First-principles data

DFT (PBE) run on Hf₂Zr₂TiWN₆ (C2, no. 5) finished: cell volume V (Z = 2) = 270.4 Å³
PBE0 run on LuZnF5 (C2/c) finished: volume of the conventional unit cell (Z = 4) = 537.0 Å³
rVV10 run on ordered SbSe₀.₅S₁.₅ (Cm, no. 8) finished: cell volume = 319.9 Å³, number of atoms in the cell = 12
r²SCAN+rVV10 run on VNi₂Be₃Si (vanadium nickel beryllium silicide) (P4/nmm, no. 129) finished: unit cell volume = 138.7 Å³, number of atoms in the cell = 14, volume per atom = 9.910 Å³
HSE06 hybrid DFT run on Li₂SrMgF₆ (lithium strontium magnesium fluoride) (P1, no. 1) finished: volume of the conventional unit cell (Z = 1) = 129.1 Å³, volume per atom = 12.91 Å³
r²SCAN+rVV10 run on RuCl₂F₂ (Cmmm, no. 65) finished: cell volume V (Z = 2) = 173.9 Å³
r²SCAN+U run on AgFeOF₂ (Ima2, no. 46) finished: unit-cell volume (Z = 4) = 238.8 Å³
BEEF-vdW run on Ag (Fm-3m) finished: unit-cell volume = 74.72 Å³, number of atoms in the cell = 4, volume per atom = 18.68 Å³
r²SCAN+rVV10 run on NiAs-type MgSe finished: cell volume = 81.40 Å³, number of formula units Z = 2
DFT (PBEsol) run on ScGa₄AlP₆ (scandium gallium aluminum phosphide) (P3m1, no. 156) finished: volume of the unit cell = 251.8 Å³, number of atoms in the cell = 12, volume per atom = 20.99 Å³
r²SCAN+rVV10 run on LiLaBr₄ (lithium lanthanum bromide) (I4₁/a, no. 88) finished: unit-cell volume (Z = 4) = 694.3 Å³, volume per atom = 28.93 Å³
DFT (PBEsol) run on Co-Ni-Cu compound CoNiCu₃ (Cm, no. 8) finished: conventional cell volume (30 atoms) = 328.3 Å³, volume per atom = 10.94 Å³
HSE06 hybrid DFT run on YNbO4 (I41/amd) finished: unit cell volume (Z = 4) = 347.8 Å³, volume per atom = 14.49 Å³
r2SCAN meta-GGA run on Y3PdO (Cmcm) finished: cell volume V = 415.8 Å³, number of formula units Z = 4
HSE06+D3 run on C₆H₉NO₄S (P2₁/c, no. 14) finished: conventional cell volume = 797.9 Å³, number of atoms in the cell = 84
PET-OMat-S (machine-learned potential) run on Nb-V-Au compound Nb₃VAu₂ (Amm2, no. 38) finished: volume of the conventional unit cell (Z = 2) = 206.2 Å³, volume per atom = 17.19 Å³